First-principles data

Calculations on antiperovskite AlTi3N with r2SCAN yield a wavelength of the reflectance dip of 740 nm and a reflectivity at the dip wavelength of 42 %.
Calculations on Sc4Pd2PtAu (space group R-3m) with r2SCAN yield a wavelength of the reflectance dip of 450 nm and a reflectivity at the dip wavelength of 19 %.
Calculations on Ga3IrEu2 (space group P63/mmc, No. 194) with r2SCAN yield a wavelength of the reflectance dip of 410 nm and a reflectivity at the dip wavelength of 43 %.
Calculations on SnCa2N (space group Cmcm, No. 63) with r2SCAN yield a wavelength of the reflectance dip of 430 nm and a reflectivity at the dip wavelength of 37 %.
Calculations on Nb3TiC4 (space group Cmmm, No. 65) with r2SCAN yield a wavelength of the reflectance dip of 500 nm and a reflectivity at the dip wavelength of 34 %.
Calculations on CoLuGe2 (space group Cmcm, No. 63) with r2SCAN yield a wavelength of the reflectance dip of 530 nm and a reflectivity at the dip wavelength of 37 %.
Calculations on CuAgAl (space group P21/m) with r2SCAN yield a wavelength of the reflectance dip of 530 nm and a reflectivity at the dip wavelength of 47 %.
Calculations on FeCoAlSi (space group Pmmm) with r2SCAN yield a wavelength of the reflectance dip of 460 nm and a reflectivity at the dip wavelength of 40 %.
Calculations on NiSmAs (space group P-6m2, No. 187) with r2SCAN yield a wavelength of the reflectance dip of 480 nm and a reflectivity at the dip wavelength of 26 %.
Calculations on YHgTl (space group P-3m1) with r2SCAN yield a wavelength of the reflectance dip of 410 nm and a reflectivity at the dip wavelength of 54 %.
Calculations on ordered Ba0.25Ca0.75Zn (space group P4/mmm, No. 123) with r2SCAN yield a wavelength of the reflectance dip of 660 nm and a reflectivity at the dip wavelength of 57 %.
Calculations on InPd3Mg2Y3 (space group Amm2, No. 38) with r2SCAN yield a wavelength of the reflectance dip of 400 nm and a reflectivity at the dip wavelength of 40 %.
With r2SCAN, we obtain for Cu2Pd3Hf2 (space group C2/m, No. 12) a wavelength of the reflectance dip of 510 nm and a reflectivity at the dip wavelength of 45 %.
With r2SCAN, we obtain for ScNiSb (space group P63/mmc) a wavelength of the reflectance dip of 400 nm and a reflectivity at the dip wavelength of 37 %.
With r2SCAN, we obtain for Sn4V (space group Im-3m, No. 229) a wavelength of the reflectance dip of 540 nm and a reflectivity at the dip wavelength of 53 %.
With r2SCAN, we obtain for PbZr2C MAX phase a wavelength of the reflectance dip of 700 nm and a reflectivity at the dip wavelength of 48 %.
Calculations on PtNiVNb (space group Pmmm, No. 47) with r2SCAN yield a wavelength of the reflectance dip of 480 nm and a reflectivity at the dip wavelength of 54 %.
With r²SCAN+rVV10, we obtain for Mg2Bi (space group P4/nmm) a wavelength of the reflectance dip of 720 nm and a reflectivity at the dip wavelength of 44 %.
With r2SCAN, we obtain for HfRhPdSn (space group F-43m) a wavelength of the reflectance dip of 660 nm and a reflectivity at the dip wavelength of 37 %.
With r2SCAN, we obtain for LaNiCuAl2 (space group P4/nmm) a wavelength of the reflectance dip of 480 nm and a reflectivity at the dip wavelength of 48 %.
Calculations on SnPt4Sr (space group F-43m, No. 216) with r2SCAN yield a wavelength of the reflectance dip of 690 nm and a reflectivity at the dip wavelength of 56 %.
With r2SCAN, we obtain for Mn3Sn (space group Fm-3m) a wavelength of the reflectance dip of 410 nm and a reflectivity at the dip wavelength of 40 %.
Calculations on V2Ru5Ir (space group Cm) with r2SCAN yield a wavelength of the reflectance dip of 670 nm and a reflectivity at the dip wavelength of 65 %.
Calculations on Ru2Sc3Ca (space group P4/mmm, No. 123) with r2SCAN yield a wavelength of the reflectance dip of 430 nm and a reflectivity at the dip wavelength of 36 %.